First-principles data

Task: estimate the HSE06 + spin-orbit coupling result for holes in Ba3Si2B6O16 in P-1 (remark: The holes are so heavy that they may hop rather than move in bands, which the calculation assumes).
Answer: thermoelectric power (TEP) at room temperature with doping of 1e+18 per cubic centimetre 754 uV/K, thermoelectric power (TEP) at room temperature with doping of 1e+19 per cubic centimetre 556 uV/K, thermoelectric power (TEP) at room temperature with doping of 1e+20 per cubic centimetre 358 uV/K and thermoelectric power (TEP) at room temperature with doping of 1e+21 per cubic centimetre 169 uV/K

Q: What does r2SCAN + spin-orbit coupling give for holes in Ag8Te3Se in P1 (remark: The undoped crystal's own electrons and holes change the coefficient by 10 μV/K or more up to 10¹⁹ per cm³ at 600 K and up to 10²⁰ at 900 K, and the second set's often at heavier doping and lower temperature too. Those values, of which some even have their sign reversed, hang on the gap, and on giving electrons and holes the same relaxation time. r2SCAN usually makes a gap too narrow. HSE06 gives these bands a gap of 0.56 eV)?
A: The thermoelectric power (TEP) at room temperature with doping of 1e+18 per cubic centimetre is 555 uV/K, the thermoelectric power (TEP) at room temperature with doping of 1e+19 per cubic centimetre is 367 uV/K, the thermoelectric power (TEP) at room temperature with doping of 1e+20 per cubic centimetre is 177 uV/K and the thermoelectric power (TEP) at room temperature with doping of 1e+21 per cubic centimetre is 35 uV/K.

Task: estimate the HSE06 + spin-orbit coupling result for electrons in C14 HfAl2 in P63/mmc.
Answer: thermoelectric power (TEP) at room temperature with doping of 1e+18 per cubic centimetre -9 uV/K, thermoelectric power (TEP) at room temperature with doping of 1e+19 per cubic centimetre -10 uV/K and thermoelectric power (TEP) at room temperature with doping of 1e+21 per cubic centimetre -24 uV/K

Q: What does r2SCAN + spin-orbit coupling give for conduction electrons in ordered Mg₀.₅Zn₀.₅S in P4̄m2?
A: The thermoelectric power (TEP) at room temperature with doping of 1e+18 per cubic centimetre is -310 uV/K, the thermoelectric power (TEP) at room temperature with doping of 1e+19 per cubic centimetre is -134 uV/K and the thermoelectric power (TEP) at room temperature with doping of 1e+20 per cubic centimetre is -36 uV/K.

Q: What does r2SCAN + spin-orbit coupling give for conduction electrons in MgPSe₂S in C2/m?
A: The thermoelectric power (TEP) at room temperature with doping of 1e+18 per cubic centimetre is -588 uV/K, the thermoelectric power (TEP) at room temperature with doping of 1e+19 per cubic centimetre is -391 uV/K, the thermoelectric power (TEP) at room temperature with doping of 1e+20 per cubic centimetre is -201 uV/K and the thermoelectric power (TEP) at room temperature with doping of 1e+21 per cubic centimetre is -56 uV/K.

Q: What does r2SCAN + spin-orbit coupling give for conduction electrons in Ag₃Bi₃TiS₈ in R3̄m (remark: The undoped crystal's own electrons and holes change the coefficient by 10 μV/K or more up to 10¹⁹ per cm³ at 600 K and up to 10²⁰ at 900 K, and the second set's often at heavier doping and lower temperature too. Those values, of which some even have their sign reversed, hang on the gap, and on giving electrons and holes the same relaxation time. r2SCAN usually makes a gap too narrow. HSE06 gives these bands a gap of 0.89 eV)?
A: The thermoelectric power (TEP) at room temperature with doping of 1e+18 per cubic centimetre is -742 uV/K, the thermoelectric power (TEP) at room temperature with doping of 1e+19 per cubic centimetre is -544 uV/K, the thermoelectric power (TEP) at room temperature with doping of 1e+20 per cubic centimetre is -349 uV/K and the thermoelectric power (TEP) at room temperature with doping of 1e+21 per cubic centimetre is -168 uV/K.

Task: estimate the HSE06 + spin-orbit coupling result for hole transport in Ba₂HfSnO₆ in Fm3̄m.
Answer: thermoelectric power (TEP) at room temperature with doping of 1e+18 per cubic centimetre 735 uV/K, thermoelectric power (TEP) at room temperature with doping of 1e+19 per cubic centimetre 537 uV/K, thermoelectric power (TEP) at room temperature with doping of 1e+20 per cubic centimetre 341 uV/K and thermoelectric power (TEP) at room temperature with doping of 1e+21 per cubic centimetre 154 uV/K

Task: estimate the r2SCAN + spin-orbit coupling result for conduction electrons in dilithium cyanamide in I4/mmm.
Answer: thermoelectric power (TEP) at room temperature with doping of 1e+18 per cubic centimetre -483 uV/K, thermoelectric power (TEP) at room temperature with doping of 1e+19 per cubic centimetre -288 uV/K, thermoelectric power (TEP) at room temperature with doping of 1e+20 per cubic centimetre -119 uV/K and thermoelectric power (TEP) at room temperature with doping of 1e+21 per cubic centimetre -37 uV/K

Task: estimate the HSE06 + spin-orbit coupling result for electrons in beta-ZnP2 in P21/c.
Answer: thermoelectric power (TEP) at room temperature with doping of 1e+18 per cubic centimetre -424 uV/K, thermoelectric power (TEP) at room temperature with doping of 1e+19 per cubic centimetre -244 uV/K, thermoelectric power (TEP) at room temperature with doping of 1e+20 per cubic centimetre -145 uV/K and thermoelectric power (TEP) at room temperature with doping of 1e+21 per cubic centimetre -43 uV/K

Task: estimate the HSE06 + spin-orbit coupling result for hole transport in ZnGaAlSe₄ in I4̄.
Answer: thermoelectric power (TEP) at room temperature with doping of 1e+18 per cubic centimetre 542 uV/K, thermoelectric power (TEP) at room temperature with doping of 1e+19 per cubic centimetre 346 uV/K, thermoelectric power (TEP) at room temperature with doping of 1e+20 per cubic centimetre 166 uV/K and thermoelectric power (TEP) at room temperature with doping of 1e+21 per cubic centimetre 60 uV/K

Q: What does HSE06 + spin-orbit coupling give for conduction electrons in KNaTeO₃·3H₂O in P31c?
A: The thermoelectric power (TEP) at room temperature with doping of 1e+18 per cubic centimetre is -639 uV/K, the thermoelectric power (TEP) at room temperature with doping of 1e+19 per cubic centimetre is -441 uV/K, the thermoelectric power (TEP) at room temperature with doping of 1e+20 per cubic centimetre is -247 uV/K and the thermoelectric power (TEP) at room temperature with doping of 1e+21 per cubic centimetre is -78 uV/K.

Q: What does HSE06 + spin-orbit coupling give for hole transport in Be₂Sn₂As₃P in C2?
A: The thermoelectric power (TEP) at room temperature with doping of 1e+18 per cubic centimetre is 364 uV/K, the thermoelectric power (TEP) at room temperature with doping of 1e+19 per cubic centimetre is 196 uV/K, the thermoelectric power (TEP) at room temperature with doping of 1e+20 per cubic centimetre is 95 uV/K and the thermoelectric power (TEP) at room temperature with doping of 1e+21 per cubic centimetre is 33 uV/K.

Task: estimate the r2SCAN + spin-orbit coupling result for conduction electrons in lithium zinc orthophosphate in Pna2₁.
Answer: thermoelectric power (TEP) at room temperature with doping of 1e+18 per cubic centimetre -413 uV/K, thermoelectric power (TEP) at room temperature with doping of 1e+19 per cubic centimetre -221 uV/K and thermoelectric power (TEP) at room temperature with doping of 1e+20 per cubic centimetre -72 uV/K

Q: What does r2SCAN + spin-orbit coupling give for hole transport in strontium pyrotantalate in Cmcm?
A: The thermoelectric power (TEP) at room temperature with doping of 1e+18 per cubic centimetre is 684 uV/K, the thermoelectric power (TEP) at room temperature with doping of 1e+19 per cubic centimetre is 486 uV/K, the thermoelectric power (TEP) at room temperature with doping of 1e+20 per cubic centimetre is 289 uV/K and the thermoelectric power (TEP) at room temperature with doping of 1e+21 per cubic centimetre is 105 uV/K.

Task: estimate the r2SCAN + spin-orbit coupling result for holes in Sr9Cu2Zn4O14 in C2/m (remark: The holes are so heavy that they may hop rather than move in bands, which the calculation assumes).
Answer: thermoelectric power (TEP) at room temperature with doping of 1e+18 per cubic centimetre 697 uV/K, thermoelectric power (TEP) at room temperature with doping of 1e+19 per cubic centimetre 499 uV/K, thermoelectric power (TEP) at room temperature with doping of 1e+20 per cubic centimetre 301 uV/K and thermoelectric power (TEP) at room temperature with doping of 1e+21 per cubic centimetre 109 uV/K

Task: estimate the r2SCAN + spin-orbit coupling result for conduction electrons in lanthanum gallium oxide in I4/mcm.
Answer: thermoelectric power (TEP) at room temperature with doping of 1e+18 per cubic centimetre -440 uV/K, thermoelectric power (TEP) at room temperature with doping of 1e+19 per cubic centimetre -247 uV/K, thermoelectric power (TEP) at room temperature with doping of 1e+20 per cubic centimetre -88 uV/K and thermoelectric power (TEP) at room temperature with doping of 1e+21 per cubic centimetre -28 uV/K